First-principles data

LaMn2Ge2 in I4/mmm by r2SCAN meta-GGA -> total magnetic moment 0.00 μB/formula unit
Tl2TeSe2 in Imm2 by r²SCAN+rVV10 -> total magnetic moment 0.00 μB/formula unit
Nb5Si2N8 in P-6m2 by r2SCAN meta-GGA (remark: the magnetic order is undecided) -> total magnetic moment 0.72 μB/formula unit
Ag₂SnCl₆ in #148 by r²SCAN+rVV10 -> total magnetic moment 0.00 μB/formula unit
Cr₂NiAu₃Pd₂ in #69 by DFT (PBEsol) (remark: another spin order may be lower) -> total magnetic moment 7.29 μB/formula unit
AgCdBr3 in R3c by HSE06 hybrid DFT -> total magnetic moment 0.00 μB/formula unit
LaAcBiI5 in C2/m by r²SCAN+rVV10 -> total magnetic moment 0.00 μB/formula unit
AgSbS₂ in #227 by HSE06 hybrid DFT -> total magnetic moment 0.00 μB/formula unit
LiAu₃ in #139 by DFT (PBEsol) -> total magnetic moment 0.00 μB/formula unit
Ga₇BN₈ in #8 by HSE06 hybrid DFT -> total magnetic moment 0.00 μB/formula unit
LaNi₃In₂ in #191 by r2SCAN meta-GGA -> total magnetic moment 0.00 μB/formula unit
Sr₂IrAl in #160 by rev-vdW-DF2 -> total magnetic moment 0.00 μB/formula unit
Na₃TmPb₂Bi₂ in #69 by DFT (PBE) (remark: 4f moments left out) -> total magnetic moment 0.00 μB/formula unit
Zr₂Pb in #194 by r2SCAN meta-GGA -> total magnetic moment 0.00 μB/formula unit
Ti₃Bi in #223 by r2SCAN meta-GGA -> total magnetic moment 2.63 μB/formula unit
TlCu₂InS₄ in #82 by r2SCAN meta-GGA -> total magnetic moment 0.00 μB/formula unit